* Ru3Ta [P63/mmc]: DFT (r2SCAN) ρλ product along the least favorable axis 10.4 ×10⁻¹⁶ Ω m²
* Hg6NaF12 [R-3]: DFT (r2SCAN) ρλ product along the least favorable axis 60.0 ×10⁻¹⁶ Ω m²
* Sr2Pd3As5 [Ibam]: DFT (r2SCAN) ρλ product along the least favorable axis 46.3 ×10⁻¹⁶ Ω m²
* La6FeNi2 [P21/c]: DFT (r2SCAN) ρλ product along the least favorable axis 34.7 ×10⁻¹⁶ Ω m²
* CuNi9Sc2 [P4/mmm]: DFT (r2SCAN) ρλ product along the least favorable axis 24.4 ×10⁻¹⁶ Ω m², spin polarisation of the current 20 %
* PbRu4Sc5 [P4/mmm]: DFT (r2SCAN) ρλ product along the least favorable axis 42.4 ×10⁻¹⁶ Ω m²
* AuAg2Sr6 [P21/c]: DFT (r2SCAN) ρλ product along the least favorable axis 40.4 ×10⁻¹⁶ Ω m²
* GaAu4Ba2Si3 [P-4m2]: DFT (r2SCAN) ρλ product along the least favorable axis 22.7 ×10⁻¹⁶ Ω m²
* CoNbTi3 [C2/m]: DFT (r2SCAN) ρλ product along the least favorable axis 22.6 ×10⁻¹⁶ Ω m², spin polarisation of the current -8 %
* Ni2CeSrGe4 [Amm2]: DFT (r2SCAN) ρλ product along the least favorable axis 32.9 ×10⁻¹⁶ Ω m²
* Ni6Cu3Zn [Cm]: DFT (r2SCAN) ρλ product along the least favorable axis 13.4 ×10⁻¹⁶ Ω m², spin polarisation of the current 62 %
* EuPd2Ge [Pnma]: DFT (r2SCAN) ρλ product along the least favorable axis 27.1 ×10⁻¹⁶ Ω m²
* Al3Au4MgBa2 [P-4m2]: DFT (r2SCAN) ρλ product along the least favorable axis 22.7 ×10⁻¹⁶ Ω m²
* Ga3Au2Mg3 [Cmcm]: DFT (r2SCAN) ρλ product along the least favorable axis 22.3 ×10⁻¹⁶ Ω m²
* Be2CuPt3 [P4/mmm]: DFT (r2SCAN) ρλ product along the least favorable axis 12.0 ×10⁻¹⁶ Ω m²
* SnGaAg4 [Imma]: DFT (r2SCAN) ρλ product along the least favorable axis 21.7 ×10⁻¹⁶ Ω m²